Computed values

With r2SCAN, we obtain for Ti4MoCu3 (space group P4/mmm) a unit cell volume (8 atoms) of 118.1 Å³.

Calculations on CoSiGe (space group F-43m) with LDA yield a unit cell volume of 157.6 Å³ and a number of formula units Z of 4.

With r2SCAN+rVV10, we obtain for Zn3InBi3 (space group P3) a unit cell volume of 2064 Å³ and a number of atoms in the cell of 77.

Calculations on Rh2FeSn (space group I4/mmm) with r2SCAN yield a unit cell volume (8 atoms) of 119.6 Å³.

Calculations on MnGe2F6 (space group P42/m) with r2SCAN+U yield a unit cell volume of 384.5 Å³ and a number of formula units Z of 2.

Calculations on TlAgBi2Te4 (space group R-3m) with r2SCAN+rVV10 yield a unit cell volume (hexagonal axes, 24 atoms) of 762.2 Å³.

Calculations on PbSi3Ge4 (space group Cm) with r2SCAN yield a unit cell volume of 375.7 Å³ and a number of formula units Z of 2.

Calculations on Ba2PtAuAs2 (space group P-6m2) with SevenNet-0 (machine-learned potential) yield a unit cell volume of 164.7 Å³ and a number of formula units Z of 1.

With MACE-MPA-0 (machine-learned potential), we obtain for Na2TaNbO6 (space group R3) a unit cell volume (hexagonal axes) of 372.2 Å³ and a number of formula units Z of 3.

With r2SCAN, we obtain for HfZr5N6 (space group P-62m) a unit cell volume (12 atoms) of 157.8 Å³.

With AM05, we obtain for RbAgC2 (space group P4/mmm) a unit cell volume (Z = 1) of 108.8 Å³ and a volume per atom of 27.21 Å³.

Calculations on CoNiCd2Sb8 (space group P-1) with SevenNet-l3i5 (machine-learned potential) yield a unit cell volume (Z = 1) of 296.3 Å³ and a volume per atom of 24.69 Å³.

Calculations on CsCl-type ScPd with r2SCAN yield a unit cell volume of 35.85 Å³ and a number of formula units Z of 1.

With r2SCAN, we obtain for Cu2TlAlS3Se (space group P1) a unit cell volume (Z = 1) of 168.2 Å³.

With PBE+D3(BJ), we obtain for NbW2MoS8 (space group P3m1) a unit cell volume of 211.6 Å³, a number of formula units Z of 1 and a volume per atom of 17.63 Å³.

With HSE06+D3, we obtain for ZnGa2Se4 (space group C2/m) a unit cell volume of 628.3 Å³ and a number of atoms in the cell of 28.